- crystalline NbAlN2 on amorphous HfO2: r2SCAN (remark: a learned potential made the glass; this method failed its lab check) Φ_m,eff 4.227 eV